{"compound": "CrOCl", "space_group": "Pmmn", "method": "B3LYP", "remark": "it relaxed far from the starting structure; from a calculation that gave no moduli", "elastic tensor component C11 [GPa]": 123, "elastic tensor component C12 [GPa]": 21.8, "elastic tensor component C13 [GPa]": -0.1, "elastic tensor component C33 [GPa]": 0.3, "elastic tensor component C44 [GPa]": -0.1, "elastic tensor component C66 [GPa]": 42.3}
{"compound": "bismuthinite (Bi2S3)", "method": "B3LYP", "remark": "from a calculation that gave no moduli", "elastic tensor component C11 [GPa]": 9.4, "elastic tensor component C12 [GPa]": 5.1, "elastic tensor component C13 [GPa]": 8.4, "elastic tensor component C33 [GPa]": 34.1, "elastic tensor component C44 [GPa]": 18.7, "elastic tensor component C66 [GPa]": -5.2}
{"compound": "Pt5NiZn4", "space_group": "P4/mmm, No. 123", "method": "MACE-MPA-0 (machine-learned potential)", "elastic tensor component C11 [GPa]": 137.1, "elastic tensor component C12 [GPa]": 202.4, "elastic tensor component C13 [GPa]": 169.0, "elastic tensor component C33 [GPa]": 214.3, "elastic tensor component C44 [GPa]": 80.67}
{"compound": "LiN3", "space_group": "C2/m, No. 12", "method": "BEEF-vdW", "remark": "from a calculation that gave no moduli", "elastic tensor component C11 [GPa]": 54.6, "elastic tensor component C12 [GPa]": 19.5, "elastic tensor component C13 [GPa]": 8.1, "elastic tensor component C33 [GPa]": 142, "elastic tensor component C44 [GPa]": 0.1, "elastic tensor component C66 [GPa]": 12.8}
{"compound": "RuNiGe2", "space_group": "Fm-3m, No. 225", "method": "PET-OMat-S (machine-learned potential)", "elastic tensor component C11 [GPa]": 142.1, "elastic tensor component C12 [GPa]": 157.3, "elastic tensor component C44 [GPa]": 11.52}
{"compound": "cubic elpasolite Cs2KMnF6", "method": "HSEsol", "remark": "in the listed cell's axes, as a mean over any domains of the calculated I4/mmm structure", "elastic tensor component C11 [GPa]": 73.4, "elastic tensor component C12 [GPa]": 21.2, "elastic tensor component C13 [GPa]": 21.2, "elastic tensor component C33 [GPa]": 73.4, "elastic tensor component C44 [GPa]": 15.0, "elastic tensor component C66 [GPa]": 15.0}
{"compound": "Mg7Si4O14(OH)2", "space_group": "C2, No. 5", "method": "BEEF-vdW", "remark": "in the model cell's axes, which needn't be the real crystal's", "elastic tensor component C11 [GPa]": 234, "elastic tensor component C12 [GPa]": 57.4, "elastic tensor component C13 [GPa]": 78.1, "elastic tensor component C33 [GPa]": 258, "elastic tensor component C44 [GPa]": 80.4, "elastic tensor component C66 [GPa]": 75.0}